First-principles data

r²SCAN+U predicts that CuMn2(PO4)3 in P-1 has an elastic constant C11 of 209 GPa, an elastic constant C12 of 49.2 GPa, an elastic constant C13 of 63.9 GPa, an elastic constant C22 of 163 GPa, an elastic constant C23 of 43.0 GPa and an elastic constant C33 of 111 GPa.
r2SCAN gives the L12 Pt3Y (211) surface in Pm-3m, No. 221 an E_surf of 1.90 J/m^2.
r²SCAN+rVV10 gives a-In19Ge13Se68 (at.%) (remark: a learned potential made the glass; this method failed its lab check; its conductivities tend to be low) a κAF(300 K) of 0.162 W/(m·K) and a coefficient of thermal diffusivity at 300 K of 0.119 mm²/s.
r²SCAN shifted to the HSE06 gap + spin-orbit coupling predicts that Bi2InK3 in Ibam, No. 72 has a theoretical E_onset − Eg of 0.00 eV, an energy at which direct absorption first reaches 10 per micrometre of 1.10 eV, a direct-transition absorption coefficient α(589 nm) of 24 per μm and a theoretical maximum power conversion efficiency of a 0.5 μm thick solar cell from direct absorption of 3.5 %.
r²SCAN + spin-orbit coupling gives InAsSe3 in C2/m (remark: The undoped crystal's own electrons and holes change the coefficient by 10 μV/K or more up to 10¹⁹ per cm³ at 600 K and up to 10²⁰ at 900 K, and the second set's often at heavier doping and lower temperature too. Those values, of which some even have their sign reversed, hang on the gap, and on giving electrons and holes the same relaxation time. r2SCAN usually makes a gap too narrow. HSE06 gives these bands a gap of 0.87 eV) an electrical conductivity per relaxation time σ/τ of the undoped material in its most conductive direction at 300 K of 0.0037 ×10¹⁸ per Ω m s, an electrical conductivity per relaxation time σ/τ of the undoped material in its most conductive direction at 600 K of 0.53 ×10¹⁸ per Ω m s, an electrical conductivity per relaxation time σ/τ of the undoped material in its most conductive direction at 900 K of 3.3 ×10¹⁸ per Ω m s, an undoped electrical conductivity over relaxation time along the second principal axis at 300 K of 0.00083 ×10¹⁸ per Ω m s, an undoped electrical conductivity over relaxation time along the second principal axis at 600 K of 0.11 ×10¹⁸ per Ω m s and an undoped electrical conductivity over relaxation time along the second principal axis at 900 K of 0.58 ×10¹⁸ per Ω m s.
r²SCAN+rVV10 gives the SiO2 (01-11) [P3_221]/InGaAs2 (100) [P-4m2] [zincblende (110)] interface a shortest nearest-neighbour distance across the interface of 1.83 Å.
r2SCAN predicts that CeHO in P4/nmm, No. 129 has a magnetic moment per atom of 0.33 μB/atom.
r2SCAN gives Zn3AgSr2Si4 in P-4m2, No. 115 a bulk resistivity times mean free path along the axis where the product is largest of 62.3 ×10⁻¹⁶ Ω m².
LDA predicts that Au2CdSiS3Te in Cm has a V/N of 22.1 Å^3/atom.
r2SCAN predicts that the (310) surface of Mn3ZnC in Pm-3m has an E_surf of 1.97 J/m^2.
r²SCAN+rVV10 predicts that the NiSi2 (111) [Fm-3m]/C (111) [Fd-3m] interface has a shortest nearest-neighbour distance across the interface of 1.93 Å.
r2SCAN predicts that InTiZr2C in P4/mmm, No. 123 has a number of 4d electrons per zirconium atom in filled states of 3.0, a DOS-weighted average of E − EF over occupied Zr 4d states of -2.38 eV, a number of 3d electrons per titanium atom in filled states of 2.8, a DOS-weighted average of E − EF over occupied Ti 3d states of -1.85 eV, a number of 5s electrons per indium atom in filled states of 1.1 and a DOS-weighted average of E − EF over occupied In 5s states of -6.43 eV.